Calculated properties

Crystal, Symmetry, Functional, Remark, Result
BeAl2C2, I-42d, DFT-PBEsol, -, conventional cell volume 199.2 Å³; number of formula units Z 4
Mg₂Sc₃AlO₈, R3̄m, MACE-MPA-0 (machine-learned potential), -, "volume of the conventional unit cell (hexagonal axes, Z = 3) 487.5 Å³"
Cd₄AtI₇, Cm, DFT (LDA), -, cell volume V 829.3 Å³; number of atoms in the cell 24; volume per atom 34.56 Å³
Mo₂CuAl, P4/mmm, DFT-HSE06, -, unit cell volume (4 atoms) 57.34 Å³; volume per atom 14.33 Å³
Sc₃Zr₃In₂, Pmmm, DFT-r2SCAN, -, volume of the unit cell 181.5 Å³; number of formula units Z 1
InGa₂AlP₂As₂, Fmm2, r²SCANh, -, unit-cell volume (32 atoms) 724.3 Å³
Ga8GeO14, Pmc21, DFT-r2SCAN, -, unit cell volume (Z = 2) 587.9 Å³; volume per atom 12.78 Å³
CdGePAs, I212121, DFT-HSE06, -, unit-cell volume 381.8 Å³; number of formula units Z 4; volume per atom 23.86 Å³
Al₅N₃P₂, R3̄m, DFT-PBEsol, -, "cell volume (hexagonal axes, 30 atoms) 326.8 Å³"
NaTaI₆, C2/m, rev-vdW-DF2, -, conventional cell volume (16 atoms) 615.3 Å³
PtPdSi₂, P2₁/m, DFT-PBEsol, -, unit-cell volume (Z = 2) 117.8 Å³; volume per atom 14.73 Å³
HfPtO4, I41md, TM, -, unit cell volume 283.9 Å³; number of atoms in the cell 24; volume per atom 11.83 Å³
YZr₃N₄, P6₃/mmc, DFT-PBEsol, -, cell volume V (Z = 2) 196.8 Å³
KScIn2Br6, R3, DFT-PBEsol, -, "volume of the unit cell (hexagonal axes, 30 atoms) 1044 Å³"
TaNbO₅, Cm, DFT-PBE, -, unit cell volume 198.5 Å³; number of formula units Z 2
YZn₂Ge₂, P3̄m1, MACE-MPA-0 (machine-learned potential), -, unit cell volume (5 atoms) 104.6 Å³
Zr₂CoNiIr₂Al₂, P4̄m2, DFT-r2SCAN, -, unit-cell volume 121.0 Å³; number of atoms in the cell 8; volume per atom 15.13 Å³
ScNi4As2, P42/mnm, DFT-PBE, -, unit cell volume (Z = 2) 189.6 Å³
layered LiCoO2, R-3m, r²SCAN0, -, "cell volume V (hexagonal axes, 12 atoms) 93.36 Å³"
Mg4ZnO5, I4/mmm, DFT-r2SCAN, -, cell volume V (20 atoms) 187.0 Å³; volume per atom 9.350 Å³
Li2SnI6, P-31c, r²SCAN+rVV10, -, conventional cell volume (Z = 2) 610.7 Å³
SrMnP2, P4/nmm, PET-OMat-S (machine-learned potential), not the ground state, volume of the unit cell 152.4 Å³; number of formula units Z 2
Ru₂NiCu₂Al₅, Cm, r²SCAN+rVV10, -, cell volume V 282.0 Å³; number of formula units Z 2
Au₃TaSeTe₃, R3m, MACE-MPA-0 (machine-learned potential), -, "unit cell volume (hexagonal axes, 24 atoms) 726.5 Å³"